## BiCoSbO6 [No. 102]
r²SCAN+U results
quadrupole coupling size (Co): 118 MHz
highest NQR line (Co): 25.2 MHz
field gradient Vzz (Sb): -5.60 ×10²¹ V/m²
field gradient's asymmetry (Sb): 0.52
quadrupole coupling size (Sb): 73.5 MHz
highest NQR line (Sb): 21.1 MHz

## spinel HgAl2S4
DFT-r2SCAN results
hydrostatic bulk modulus: 88.1 GPa

## SrLa2Te4 [No. 122]
r²SCAN + spin-orbit coupling results
r2SCAN gap with the coupling: 1.38 eV

## Zr5Si3 [I4/mcm]
DFT-r2SCAN results
remark: metallic, and in good metals electrons carry most of the heat
bulk over shear modulus: 1.63
longitudinal sound speed: 6.36 km/s
transverse sound speed: 3.70 km/s
mean sound speed: 4.10 km/s
Debye temperature: 457 K
minimum lattice thermal conductivity: 1.1 W/(m K)
experiment: Zr5Si3 (P63/mcm): Debye temperature = 434 K (calorimetric, low-temperature specific heat)

## La2HfSe5 [No. 62]
r²SCANh results
net magnetic moment: 0.0 μB/atom

## BaMnWO6 [No. 149], +2% uniaxial strain along [11-20], other dimensions held
DFT-PBEsol results
lowest optical phonon at the zone centre (negative if imaginary): 64.77 cm⁻¹

## Ca2BiPtO6 [No. 14]
DFT-r2SCAN results
log moment slope with log volume: 0.18
hydrostatic bulk modulus: 140 GPa

## Yb2O2S [P-3m1]
DFT-HSE06 results
computed least direct gap: 3.11 eV

## C3H7MnNO6 [No. 33]
r²SCAN+U+rVV10 results
field gradient Vzz (N): -0.84 ×10²¹ V/m²
field gradient's asymmetry (N): 0.77
quadrupole coupling size (N): 0.416 MHz
highest NQR line (N): 0.392 MHz
field gradient Vzz (Mn): -1.37 ×10²¹ V/m²
field gradient's asymmetry (Mn): 0.66

## Cu7Al [Fm-3m], on the lattice of Rh7Al
PBEsol+SOC results
density of states within about 0.2 eV of the Fermi level: 0.279 states/eV per atom

## Ba2La2NiW2O12 [No. 166]
r²SCAN+U results
remark: has imaginary modes; without LO-TO splitting
highest zone-center phonon frequency: 857 cm-1

## Sr2GaSbAs [No. 11]
r²SCAN+rVV10 results
volume: 31 Å³/atom

## Y5Ge3 [No. 193], (11-22)-oriented surface
DFT-r2SCAN results
work function: 3.2 eV

## Ni3C [R-3c]
DFT-r2SCAN results
superconducting gap: 0.023 meV
London penetration depth: 62 nm
coherence length: 1800 nm
Sommerfeld coefficient with phonon enhancement: 8.7 mJ/(K² mol of formula units)
states of both spins at Fermi level: 0.68 per eV per atom
plasma energy: 3.7 eV

## Ni6PtSb [No. 225]
DFT-r2SCAN results
colour CIELAB (L*): 84
colour CIELAB (a*): -1
colour CIELAB (b*): 7
colour CIELAB (C*): 7

## MgSi [No. 63]
DFT-r2SCAN results
nearest neighbours (Si–Si): 2.39 Å
nearest neighbours (Mg–Si): 2.75 Å

## BiPaSi2O8 [No. 119]
DFT-r2SCAN results
mean electron effective mass: 21.00 m_e

## NiAs-type nickel bismuthide
DFT-r2SCAN results
plasma energy: 6.4 eV
root mean square Fermi speed: 0.68 ×10⁶ m/s
coupling weighted logarithmic mean phonon energy: 11 meV
coupling weighted root mean square phonon energy: 14 meV
lambda times mean square phonon energy: 68 meV²
phonon energy below which half of lambda lies: 12 meV

## Dy2Zn(SO4)2(TeO3)2 [No. 2]
DFT-r2SCAN results
hole mass (at 3° from a): 1.9 m_e
hole mass (at 15° from c): 38 m_e
hole mass (at 2° from the normal to the ac plane): 47 m_e

## Sc2Ru5SnB2 [No. 127]
DFT-r2SCAN results
colour CIELAB (L*): 69
colour CIELAB (a*): 1
colour CIELAB (b*): -7
colour CIELAB (C*): 7

## C3H7NS [No. 19]
r²SCAN+rVV10 results
electron mass (along a): 0.98 m_e
electron mass (along b): 3.9 m_e
electron mass (along c): 9.4 m_e

## ScFeGa5 [No. 123]
DFT-r2SCAN results
mean field temperature: 984 K
magnon bandwidth: 347 meV

## fcc Al(111) deposited on vacancy-ordered double perovskite Cs2ZrCl6(111)
r²SCAN+rVV10 results
shortest distance across: 3.54 Å
interface dipole: 0.378 eV

## CaRhAs2 [No. 62]
DFT-r2SCAN results
electrons per atom (filled shells, Rh 4d): 8.2
band centre from the Fermi level (filled shells, Rh 4d): -3.46 eV
electrons per atom (filled shells, As 4s): 1.7
band centre from the Fermi level (filled shells, As 4s): -11.50 eV
electrons per atom (filled shells, As 4p): 3.8
band centre from the Fermi level (filled shells, As 4p): -3.71 eV